DFT results

Ag2GeHgS3Te (space group Cm, No. 8) / r²SCAN+rVV10 / distance to the next valence band: 0.34 eV
AlCo5 (space group P-62m, No. 189), (0001) plane strained biaxially by -2% / PBEsol+SOC / density of states within about 0.2 eV of the Fermi level: 1.308 states/eV per atom / largest spin moment on one atom: 1.341 μB / largest orbital moment on one atom, in size: 0.066 μB
SSe2 (space group C2, No. 5), p-type carriers / r²SCAN with spin–orbit coupling / Seebeck coefficient at 600 K (doping 1e+18 per cm³): 686 μV/K / Seebeck coefficient at 600 K (doping 1e+19 per cm³): 488 μV/K / Seebeck coefficient at 600 K (doping 1e+20 per cm³): 292 μV/K / Seebeck coefficient at 600 K (doping 1e+21 per cm³): 109 μV/K
Sr3NiC4 (space group C2/m) / r²SCAN / elastic constant (C11): 146 GPa / elastic constant (C12): 14.4 GPa / elastic constant (C13): 53.9 GPa / elastic constant (C22): 98.2 GPa / elastic constant (C23): 33.4 GPa / elastic constant (C33): 87.0 GPa
Au4Ba2GaIn2Zn (space group C222, No. 21), (001) plane strained biaxially by +1% / LDA / density of states within about 0.2 eV of the Fermi level: 0.560 states/eV per atom
CdZn2S3 (space group R3m) / HSE06 / formation energy: -0.88 eV/atom
monoclinic BiSe2(10-1)/cubic GaAs(111)A interface, coincidence cell 3 / r²SCAN+rVV10 / shortest distance across: 2.34 Å
rhombohedral aluminium carbide / r²SCAN / shear modulus: 124 GPa / Young's modulus: 300 GPa
Br2HgO2Sr2 (space group C2/m, No. 12) / r²SCAN / field gradient Vzz (Sr): 7.47 ×10²¹ V/m² / field gradient's asymmetry (Sr): 0.54 / quadrupole coupling size (Sr): 55.1 MHz / highest NQR line (Sr): 8.96 MHz / field gradient Vzz (O): 12.5 ×10²¹ V/m² / field gradient's asymmetry (O): 0.01
GaAl2P3 (space group P3m1), +1% uniaxial strain along [0001] / PBEsol / energy relative to the unstrained cell: 0.913 meV/atom / uniaxial stress, positive in tension: 1.501 GPa
Pb2Sn4Se5Te (space group P3m1), In substituting for Sn (site 2 of 4), 1 in 12 / r²SCAN (remark: doubtful: the moment doesn't fit the electron count, so bands are partly filled on this k-mesh) / net spin moment of the cell: 0.778 μB / largest spin moment on one atom: 0.169 μB
hafnon (hafnium orthosilicate), F on the O site (FO) / HSE06 (remark: shallow levels aren't counted) / highest stable charge: 1 e
Cs2Li2O4Rh (space group Immm, No. 71) / PBEsol / magnetic moment: 0.11 μB/atom
Hf4IrPd (space group P4/mcc, No. 124), Ir-193 Moessbauer spectrometry / r²SCAN / isomer shift against Ir metal (Ir): 2.34 mm/s
At3CsV (space group P6_3/mmc, No. 194) / HSE06 / calculated band gap: 3.46 eV
GaLiSe4Zn2 (space group I-42m, No. 121) / r²SCAN / distance to the next valence band: 0.00 eV